Simulation summary

Crystal & Space group & Theory & Result \\
\hline
Sc$_{3}$PS$_{2}$ & P$\bar{3}$m1 & r²SCAN & G-modulus 65.5 GPa; E-modulus 162 GPa; lateral contraction ratio ν 0.24; D$_{calc}$ 3.52 g cm⁻³; modulus of hydrostatic compression 103 GPa; universal anisotropic index 0.66 \\
SrMg2Pd2Sn2 & R-3m & r²SCAN & G-modulus 25.7 GPa; E-modulus 67.5 GPa; lateral contraction ratio ν 0.31; D$_{calc}$ 6.08 g cm⁻³; modulus of hydrostatic compression 57.4 GPa; universal anisotropic index 3.5 \\
VCo5Ga4 & P4/mmm & r²SCAN & G-modulus 88.5 GPa; E-modulus 229 GPa; lateral contraction ratio ν 0.29; D$_{calc}$ 8.81 g cm⁻³; modulus of hydrostatic compression 185 GPa; universal anisotropic index 0.84 \\
4H-BaMnO$_{3}$ & - & r2SCAN+U & G-modulus 83 GPa; E-modulus 206 GPa \\
MgZn3Se4 & I-42m & r2SCAN+rVV10 & G-modulus 25 GPa; E-modulus 67 GPa \\
Ba$_{2}$Mg$_{3}$Ag & R$\bar{3}$m & r²SCAN & G-modulus 10.1 GPa; E-modulus 26.8 GPa; lateral contraction ratio ν 0.32; D$_{calc}$ 3.97 g cm⁻³; modulus of hydrostatic compression 25.1 GPa; universal anisotropic index 0.27 \\
Mn$_{6}$RuIr & P4/m & r²SCAN & G-modulus 78.3 GPa; E-modulus 196 GPa; lateral contraction ratio ν 0.25; D$_{calc}$ 9.36 g cm⁻³; modulus of hydrostatic compression 132 GPa; universal anisotropic index 1.5 \\
Cd4Al6MoO16 & I-43m & r²SCAN & G-modulus 33.7 GPa; E-modulus 90.2 GPa; lateral contraction ratio ν 0.34; D$_{calc}$ 4.10 g cm⁻³; modulus of hydrostatic compression 92.6 GPa; universal anisotropic index 1.1 \\
K$_{4}$TiSiF$_{12}$ & P$\bar{3}$m1 & r²SCAN & G-modulus 17 GPa; E-modulus 43 GPa \\
Cr2(PO4)(P2O7) & C2/c & r2SCAN+U & G-modulus 56.0 GPa; E-modulus 139 GPa; lateral contraction ratio ν 0.24; D$_{calc}$ 3.24 g cm⁻³; modulus of hydrostatic compression 88.5 GPa; universal anisotropic index 0.76 \\
ordered ZnSe$_{0.5}$S$_{0.5}$ & P$\bar{4}$m2 & r²SCAN & G-modulus 32.7 GPa; E-modulus 85.1 GPa; lateral contraction ratio ν 0.30; D$_{calc}$ 4.76 g cm⁻³; modulus of hydrostatic compression 71.5 GPa; universal anisotropic index 0.83 \\
Ga$_{2}$SiSe & I$\bar{4}$2d & r2SCAN+rVV10 & G-modulus 38 GPa; E-modulus 96 GPa \\
Sr$_{3}$CaRh & C2/m & r²SCAN & G-modulus 12.3 GPa; E-modulus 30.6 GPa; lateral contraction ratio ν 0.25; D$_{calc}$ 3.36 g cm⁻³; modulus of hydrostatic compression 19.7 GPa; universal anisotropic index 0.18 \\
KGd(CO$_{3}$)$_{2}$ & C2/c & r²SCAN & G-modulus 25.0 GPa; E-modulus 65.4 GPa; lateral contraction ratio ν 0.31; D$_{calc}$ 3.94 g cm⁻³; modulus of hydrostatic compression 52.4 GPa; universal anisotropic index 4.5 \\
Mn$_{2}$WSe$_{4}$ & P1 & r²SCAN & G-modulus 21.2 GPa; E-modulus 52.8 GPa; lateral contraction ratio ν 0.24; D$_{calc}$ 6.59 g cm⁻³; modulus of hydrostatic compression 34.1 GPa; universal anisotropic index 1.4 \\
Ta$_{3}$Nb$_{4}$ & I4/mmm & r²SCAN & G-modulus 44.6 GPa; E-modulus 124 GPa; lateral contraction ratio ν 0.39; D$_{calc}$ 12 g cm⁻³; modulus of hydrostatic compression 187 GPa; universal anisotropic index 0.21 \\